Computed values

crystal; space group; system; theory; remark; result
Ca5Ge3O11; #2; hole-type charge carriers; r2SCAN + SOC; The holes are so heavy that they may hop rather than move in bands, which the calculation assumes; "S (600 K, doping 1e+18 cm⁻³) 758 μV/K; S (600 K, doping 1e+19 cm⁻³) 559 μV/K; S (600 K, doping 1e+20 cm⁻³) 361 μV/K; S (600 K, doping 1e+21 cm⁻³) 168 μV/K"
GaAl4P5; #44; conduction electrons; HSE06 + SOC; -; "S (600 K, doping 1e+18 cm⁻³) -553 μV/K; S (600 K, doping 1e+19 cm⁻³) -356 μV/K; S (600 K, doping 1e+20 cm⁻³) -172 μV/K; S (600 K, doping 1e+21 cm⁻³) -59 μV/K"
matlockite-type SrBrF; P4/nmm; electrons; r2SCAN + SOC; -; "S (600 K, doping 1e+18 cm⁻³) -517 μV/K; S (600 K, doping 1e+19 cm⁻³) -321 μV/K; S (600 K, doping 1e+20 cm⁻³) -150 μV/K"
Sr2LaGaO5; #69; conduction electrons; r2SCAN + SOC; -; "S (600 K, doping 1e+18 cm⁻³) -712 μV/K; S (600 K, doping 1e+19 cm⁻³) -514 μV/K; S (600 K, doping 1e+20 cm⁻³) -318 μV/K; S (600 K, doping 1e+21 cm⁻³) -127 μV/K"
SrMoO4; Cmcm; holes; HSE06 + SOC; -; "S (600 K, doping 1e+18 cm⁻³) 814 μV/K; S (600 K, doping 1e+19 cm⁻³) 616 μV/K; S (600 K, doping 1e+20 cm⁻³) 418 μV/K; S (600 K, doping 1e+21 cm⁻³) 229 μV/K"
beta-GeS2; -; hole-type charge carriers; DFT-HSE06; -; "S (600 K, doping 1e+18 cm⁻³) 698 μV/K; S (600 K, doping 1e+19 cm⁻³) 500 μV/K; S (600 K, doping 1e+20 cm⁻³) 303 μV/K"
Mg2HfTiN4; #10; hole-type charge carriers; HSE06 + SOC; -; "S (600 K, doping 1e+18 cm⁻³) 608 μV/K; S (600 K, doping 1e+19 cm⁻³) 412 μV/K; S (600 K, doping 1e+20 cm⁻³) 237 μV/K; S (600 K, doping 1e+21 cm⁻³) 117 μV/K"
Bi2Ti2O7; Fd-3m; holes; HSE06 + SOC; -; "S (600 K, doping 1e+18 cm⁻³) 860 μV/K; S (600 K, doping 1e+19 cm⁻³) 661 μV/K; S (600 K, doping 1e+20 cm⁻³) 463 μV/K; S (600 K, doping 1e+21 cm⁻³) 262 μV/K"
Zn2ScSbO6; #146; conduction electrons; r2SCAN + SOC; -; "S (600 K, doping 1e+18 cm⁻³) -447 μV/K; S (600 K, doping 1e+19 cm⁻³) -254 μV/K; S (600 K, doping 1e+20 cm⁻³) -94 μV/K"
Ba3In2O5F2; I4/mmm; holes; HSE06 + SOC; -; "S (600 K, doping 1e+18 cm⁻³) 623 μV/K; S (600 K, doping 1e+19 cm⁻³) 424 μV/K; S (600 K, doping 1e+20 cm⁻³) 226 μV/K; S (600 K, doping 1e+21 cm⁻³) 53 μV/K"
Ti2SnO6; #162; hole-type charge carriers; r2SCAN + SOC; -; "S (600 K, doping 1e+18 cm⁻³) 756 μV/K; S (600 K, doping 1e+19 cm⁻³) 558 μV/K; S (600 K, doping 1e+20 cm⁻³) 362 μV/K; S (600 K, doping 1e+21 cm⁻³) 184 μV/K"
ScGaS3; #62; hole-type charge carriers; r2SCAN + SOC; -; "S (600 K, doping 1e+18 cm⁻³) 705 μV/K; S (600 K, doping 1e+19 cm⁻³) 507 μV/K; S (600 K, doping 1e+20 cm⁻³) 313 μV/K; S (600 K, doping 1e+21 cm⁻³) 141 μV/K"